DFT results

At the DFT-r2SCAN level, Sc3PdCu2Al3 (P-62m) (remark: metallic, and in good metals electrons carry most of the heat) shows a K/μ of 2.36, a longitudinal elastic wave velocity (v_l) of 5.89 km s⁻¹, a shear wave velocity of 3.06 km s⁻¹, a Debye-averaged speed of sound of 3.43 km s⁻¹, a Debye temperature (Θ_D) of 397 K and a minimum lattice thermal conductivity κ_min of 1.0 W/m-K.
At the DFT-r2SCAN level, LaCo3Cu2 (P6/mmm) (remark: metallic, and in good metals electrons carry most of the heat) shows a K/μ of 2.36, a longitudinal elastic wave velocity (v_l) of 4.68 km s⁻¹, a shear wave velocity of 2.44 km s⁻¹, a Debye-averaged speed of sound of 2.73 km s⁻¹, a Debye temperature (Θ_D) of 330 K and a minimum lattice thermal conductivity κ_min of 0.88 W/m-K.
At the DFT-r2SCAN level, Sc4Mg3Bi (C2/m) (remark: metallic, and in good metals electrons carry most of the heat) shows a K/μ of 2.03, a longitudinal elastic wave velocity (v_l) of 4.67 km s⁻¹, a shear wave velocity of 2.55 km s⁻¹, a Debye-averaged speed of sound of 2.84 km s⁻¹, a Debye temperature (Θ_D) of 296 K and a minimum lattice thermal conductivity κ_min of 0.66 W/m-K.
According to r²SCAN+U, ZnNiSnO4 (Imma) has a K/μ of 2.40, a longitudinal elastic wave velocity (v_l) of 6.40 km s⁻¹, a shear wave velocity of 3.31 km s⁻¹, a Debye-averaged speed of sound of 3.71 km s⁻¹, a Debye temperature (Θ_D) of 491 K and a minimum lattice thermal conductivity κ_min of 1.4 W/m-K.
At the DFT-r2SCAN level, La2Ni4AgP3 (P-4m2) (remark: metallic, and in good metals electrons carry most of the heat) shows a K/μ of 3.21, a longitudinal elastic wave velocity (v_l) of 5.11 km s⁻¹, a shear wave velocity of 2.40 km s⁻¹, a Debye-averaged speed of sound of 2.70 km s⁻¹, a Debye temperature (Θ_D) of 319 K and a minimum lattice thermal conductivity κ_min of 0.87 W/m-K.
At the DFT-r2SCAN level, Ta2Co2Ir (P4/mbm) (remark: metallic, and in good metals electrons carry most of the heat) shows a K/μ of 2.00, a longitudinal elastic wave velocity (v_l) of 5.22 km s⁻¹, a shear wave velocity of 2.86 km s⁻¹, a Debye-averaged speed of sound of 3.19 km s⁻¹, a Debye temperature (Θ_D) of 394 K and a minimum lattice thermal conductivity κ_min of 1.0 W/m-K.
According to r²SCAN+U, MgFe(SeO4)2 (I-4m2) has a K/μ of 2.78, a longitudinal elastic wave velocity (v_l) of 5.66 km s⁻¹, a shear wave velocity of 2.79 km s⁻¹, a Debye-averaged speed of sound of 3.13 km s⁻¹, a Debye temperature (Θ_D) of 411 K and a minimum lattice thermal conductivity κ_min of 1.2 W/m-K.
According to DFT-r2SCAN, Ca2ScRhO6 (P21/c) has a K/μ of 2.10, a longitudinal elastic wave velocity (v_l) of 7.74 km s⁻¹, a shear wave velocity of 4.18 km s⁻¹, a Debye-averaged speed of sound of 4.66 km s⁻¹, a Debye temperature (Θ_D) of 610 K and a minimum lattice thermal conductivity κ_min of 1.7 W/m-K.
At the DFT-r2SCAN level, ordered Hf0.25Ti0.75O2 (P-1) shows a K/μ of 2.09, a longitudinal elastic wave velocity (v_l) of 6.29 km s⁻¹, a shear wave velocity of 3.40 km s⁻¹, a Debye-averaged speed of sound of 3.79 km s⁻¹, a Debye temperature (Θ_D) of 520 K and a minimum lattice thermal conductivity κ_min of 1.5 W/m-K.
At the DFT-r2SCAN level, K4V2O3(SO4)4 (P-1) shows a K/μ of 2.22, a longitudinal elastic wave velocity (v_l) of 3.75 km s⁻¹, a shear wave velocity of 1.99 km s⁻¹, a Debye-averaged speed of sound of 2.22 km s⁻¹, a Debye temperature (Θ_D) of 267 K and a minimum lattice thermal conductivity κ_min of 0.70 W/m-K.
According to DFT-r2SCAN, Ca2Mg2CuP3 (P6_3/mmc) has a K/μ of 1.37, a longitudinal elastic wave velocity (v_l) of 6.74 km s⁻¹, a shear wave velocity of 4.10 km s⁻¹, a Debye-averaged speed of sound of 4.53 km s⁻¹, a Debye temperature (Θ_D) of 495 K and a minimum lattice thermal conductivity κ_min of 1.1 W/m-K.
At the DFT-r2SCAN level, Sr2NiCu3Ge4 (P-4m2) (remark: metallic, and in good metals electrons carry most of the heat) shows a K/μ of 2.07, a longitudinal elastic wave velocity (v_l) of 4.55 km s⁻¹, a shear wave velocity of 2.47 km s⁻¹, a Debye-averaged speed of sound of 2.75 km s⁻¹, a Debye temperature (Θ_D) of 312 K and a minimum lattice thermal conductivity κ_min of 0.76 W/m-K.